When ScAu$_{6}$Zn intermetallic [P4/mmm] is calculated with SevenNet-l3i5 (machine-learned potential), the cell volume V is 144.0 Å³ and the number of atoms in the cell is 8.
We ran DFT-PBEsol on the strontium zirconium oxide SrZrO$_{3}$ [Pnma] and found that its unit cell volume (20 atoms) is 274.3 Å³.
When Cu$_{2}$S$_{2}$SiTe$_{2}$Zn [C2] is calculated with PBEsol+D3(BJ), the volume of the conventional unit cell (16 atoms) is 331.8 Å³.
When AsIn$_{8}$Sb$_{7}$ [Fmm2] is calculated with PET-OMat-S (machine-learned potential), the unit cell volume is 2280 Å³ and the number of atoms in the cell is 64.
When the lutetium scandium tantalum oxide LuScTa$_{2}$O$_{8}$ [Cm] is calculated with DFT-PBEsol, the volume of the conventional unit cell (Z = 2) is 307.9 Å³.
We ran DFT-r2SCAN on the calcium nickel palladium silicide CaNiPdSi$_{2}$ [I-4m2] and found that its unit cell volume is 163.1 Å³ and its number of formula units Z is 2.
When the calcium cadmium oxide CaCdO$_{2}$ [Pmmn] is calculated with DFT-HSE06, the unit cell volume is 106.8 Å³, the number of formula units Z is 2 and the volume per atom is 13.35 Å³.
When BaRhIn5 [P4/mmm] is calculated with DFT-r2SCAN, the unit cell volume (7 atoms) is 181.4 Å³.
When Tl2MgSiTe4 [I-42m] is calculated with PET-OMat-S (machine-learned potential), the unit cell volume is 527.3 Å³ and the number of formula units Z is 2.
We ran WC on PbAs2O6 [P-31m] and found that its cell volume is 115.3 Å³, its number of atoms in the cell is 9 and its volume per atom is 12.81 Å³.
We ran r²SCAN+rVV10 on the barium zinc bismuth antimonide BaZnBiSb [I4/mmm] and found that its volume of the conventional unit cell is 492.0 Å³ and its number of atoms in the cell is 16.
When Ta$_{2}$CoMo$_{6}$ intermetallic [C2/m] is calculated with HSE12s, the unit cell volume is 281.8 Å³ and the number of atoms in the cell is 18.
When the lead tin telluride PbSn$_{2}$Te$_{3}$ [Immm] is calculated with PET-OMat-S (machine-learned potential), the volume of the unit cell (Z = 2) is 405.4 Å³.
We ran MACE-MPA-0 (machine-learned potential) on the barium yttrium indium selenide Ba$_{2}$YInSe$_{5}$ [Cmc2$_{1}$] and found that its volume of the conventional unit cell (Z = 4) is 1120 Å³.
When the barium aluminum zirconium oxide BaAl$_{2}$ZrO$_{6}$ [R32] is calculated with DFT-PBE, the unit cell volume (hexagonal axes, Z = 3) is 336.4 Å³ and the volume per atom is 11.21 Å³.
When Al$_{7}$Bi$_{3}$P$_{2}$Sb$_{2}$ [Cm] is calculated with DFT-r2SCAN, the unit cell volume is 770.8 Å³, the number of formula units Z is 2 and the volume per atom is 27.53 Å³.
When TaPt2 [Cmcm] is calculated with DFT-r2SCAN, the volume of the unit cell is 193.4 Å³, the number of formula units Z is 4 and the volume per atom is 16.11 Å³.
When the tin germanide Sn$_{3}$Ge$_{5}$ [I-42m] is calculated with DFT-HSE06, the unit cell volume is 350.0 Å³ and the number of formula units Z is 2.
We ran DFT (LDA) on Na6ZnSn2 [C2/m] and found that its unit cell volume is 462.5 Å³ and its number of formula units Z is 2.
We ran DFT-r2SCAN on CsTlRhF6 [P312] and found that its unit cell volume is 199.7 Å³ and its number of atoms in the cell is 9.
When Ti2MoSn [P4/mmm] is calculated with PET-OMat-S (machine-learned potential), the unit-cell volume is 69.68 Å³ and the number of formula units Z is 1.
When Mg$_{4}$Pd$_{6}$SnPb intermetallic [C2/m] is calculated with DFT-r2SCAN, the cell volume V (Z = 2) is 401.5 Å³.
When bcc Ru is calculated with AM05, the unit-cell volume is 27.38 Å³, the number of atoms in the cell is 2 and the volume per atom is 13.69 Å³.
When Li2TlInI4 [P2/m] is calculated with MACE-MPA-0 (machine-learned potential), the volume of the unit cell is 285.1 Å³ and the number of atoms in the cell is 8.